First-principles data

[DFT (r2SCAN)] SrMg3SiN4 in I41/a: theoretical bandgap = 3.16 eV [lab value: band gap = 3.9 eV (approximate)]
[hybrid DFT (HSE06)] CaLu1.25Al0.75O4 in Pnma, random alloy: theoretical bandgap = 5.50 eV
[hybrid DFT (HSE06)] Rb2OsF6 in P-3m1, trigonal: theoretical bandgap = 2.34 eV
[DFT (r2SCAN)] HfZr2InB in P4/mmm: theoretical bandgap = 0.00 eV
[hybrid DFT (HSE06)] LiH in R3m, -1.5% biaxial strain in the (0001) plane: theoretical bandgap = 4.18 eV
[DFT (PBEsol)] Hf4MoC2N3 in I4mm: theoretical bandgap = 0.00 eV
[vdW-DF2] RhSbS in P2_13, cubic: theoretical bandgap = 0.96 eV
[hybrid DFT (HSE06)] SrHf0.25Zr0.75O3 in Pnma, orthorhombic, substitutionally disordered alloy: theoretical bandgap = 5.52 eV
[hybrid DFT (HSE06)] Tl3ScNp2Te6 in C2/m, monoclinic: theoretical bandgap = 1.04 eV
[hybrid DFT (HSE06)] Mo0.238Pt0.762S2 in P-3m1, trigonal, substitutionally disordered alloy: theoretical bandgap = 0.86 eV
[r2SCAN+rVV10] ZrCu4In in F-43m, cubic: theoretical bandgap = 0.00 eV
[hybrid DFT (HSE06)] ordered Mg2.5Zn0.5N2 in Pmmn, orthorhombic: theoretical bandgap = 2.06 eV
[hybrid DFT (HSE06)] PtAu4Ag4 in I4/mmm, tetragonal, (001)-oriented surface, slab thickness = 6.2 Å: theoretical bandgap = 0.00 eV
[hybrid DFT (HSE06)] CaLaCrMoO6 in Pc: theoretical bandgap = 1.49 eV
[DD-r2SCANH] YAgSn2S4 in P2/m, +1% uniaxial strain along [001]: theoretical bandgap = 1.28 eV
[hybrid DFT (HSE06)] C13H14ClN in P21: theoretical bandgap = 3.59 eV